[PBEsol] ZnPd2In (space group P4/mmm): density of states within about 0.2 eV of the Fermi level = 0.436 states/eV per atom, mean Fermi velocity = 6.502 10⁵ m/s, shear modulus (Hill average) = 42.63 GPa, Young's modulus (Hill average) = 116.9 GPa, Poisson's ratio (Hill average) = 0.371, longitudinal speed of sound in a polycrystal = 4.439 km/s
[r²SCAN with HSE06 band edges] CaZn(CO3)2 (space group R-3), Nd on Ca's site (remark: 4f levels left out): transition level above valence band (+1/-1) = 5.06 eV, transition level below conduction band (+1/-1) = 1.12 eV
[r2SCAN] RbBaRhH6 (space group F-43m): mean electron effective mass = 0.84 electron masses
[r2SCAN] Ta3W (space group P2/m): states at Fermi level with spin-orbit coupling = 0.99 per eV per atom, cohesive energy with spin-orbit coupling = 7.57 eV/atom
[GW (G0W0 from HSE06)] hexagonal YH3 (space group P-3c1): theoretical band gap = 1.18 eV [measured: band gap = 2.6 eV (hexagonal)]
[r2SCAN] double perovskite Ba2TmNbO6: formation energy = -3.44 eV per atom
[LDA] V2TiMoS8 (space group Pmm2): net magnetic moment = 0.08 μB per atom
[r²SCAN + spin-orbit coupling] BaSr5Te6 (space group C2/m), n-type carriers: Seebeck coefficient at 600 K (doping 1e+18 per cm³) = -573 μV/K, Seebeck coefficient at 600 K (doping 1e+19 per cm³) = -376 μV/K, Seebeck coefficient at 600 K (doping 1e+20 per cm³) = -187 μV/K, Seebeck coefficient at 600 K (doping 1e+21 per cm³) = -52 μV/K
[PBEsol] MgCd3HgSeTe4 (space group Cm): bulk modulus = 42 GPa
[r²SCAN shifted to the HSE06 gap + spin-orbit coupling] TlLuBeF6 (space group P2_1/m): refractive index at long wavelengths = 1.65, electronic permittivity = 2.73, refractive index at 589 nm = 1.67, birefringence at long wavelengths = 0.017, birefringence at 589 nm = 0.018, Abbe number = 47
[r2SCAN] Sr3Ca2Mg4 (space group P-3m1): plasma frequency = 3.13 eV, rms Fermi velocity = 3.88 ×10⁵ m/s, resistivity times mean free path = 21.3 ×10⁻¹⁶ Ω m², lowest plasma frequency = 3.00 eV, highest plasma frequency = 3.38 eV, resistivity times mean free path along best axis = 19.3 ×10⁻¹⁶ Ω m²
[r2SCAN] Zn5Ga (space group Amm2): formation energy = 0.05 eV per atom
[r2SCAN] GaSb2O6 (space group P4_2/mnm): interband ε2 (0.5 eV) = 3.1, interband ε2 (0.75 eV) = 1.1, interband ε2 (1 eV) = 0.92, interband ε2 (1.25 eV) = 0.66, interband ε2 (1.5 eV) = 0.53, interband ε2 (2 eV) = 0.40
[HSE06] ZrSeH2 (space group R3m): lattice constant a = 3.495 Å, lattice constant c = 13.81 Å, density = 5.873 g/cm³, mean distance to the nearest neighbour = 2.178 Å, mean distance from Zr to its 6 nearest neighbours = 2.098 Å
[r²SCAN+U] CaNi(CO3)2 (space group R-3): electron mass (in the ab plane) = 3.8 m_e, electron mass (along c) = 14 m_e
[HSE06+D3] Cl (space group P2_1/c), 4.5 GPa: lowest optical phonon at the zone centre (negative if imaginary) = 101.3 cm⁻¹